Computed values

| crystal | space group | system | functional | remark | result |
|---|---|---|---|---|---|
| Ga2SbAs | I-42d | - | HSE06+SOC | - | intrinsic charge-carrier density (ni, 600 K) 5e+14 cm⁻³; intrinsic charge-carrier density (ni, 900 K) 3.5e+16 cm⁻³ |
| RhPdPt | P3m1 | - | r²SCAN | - | bulk modulus (K) 207 GPa |
| Ga4Cu4Zr3 | Immm | - | r²SCAN | - | Drude plasma frequency 3.26 eV; root mean square (RMS) electron velocity on the Fermi surface 4.59 ×10⁵ m/s; bulk resistivity × electron mean free path 22.4 ×10⁻¹⁶ Ω m²; minimum plasma energy ħω_p 2.99 eV; maximum Drude plasma frequency 3.64 eV; ρλ product along the best axis 19.5 ×10⁻¹⁶ Ω m² |
| Nb6W | C2/m | - | PET-OMat-S (machine-learned potential) | - | E_f 0.00 eV per atom |
| C10H2F4O2S | P-1 | at 4 GPa | r2SCAN+D3(BJ) | - | softest optical mode frequency at q = 0 (negative if unstable) 74.60 cm⁻¹ |
| Zn3MgO4 | Cmmm | -0.8% uniaxial strain along [100] | r²SCAN | - | volume 9.6 Å3/atom |
| Zr2Fe2Sn | P4/mbm | - | GGA-PBEsol | - | shear modulus μ 56 GPa; modulus of elasticity 148 GPa |
| TaNdNaKO5 | P4/nmm | K vacancy (V_{K}) | r2SCAN with HSE06 band edges | further charges may be stable | E_ZPL (electron capture, initial charge 0) 3.82 eV; Franck–Condon shift for electron capture at charge 0 1.81 eV; average phonon energy for electron capture in charge state 0 48 meV; HR factor S, lower limit (e⁻ capture, charge state 0) 37.8; classical activation energy for non-radiative electron capture by a centre of charge 0 0.56 eV; peak photon energy emitted if electron capture by the 0 charge state is radiative 2.01 eV |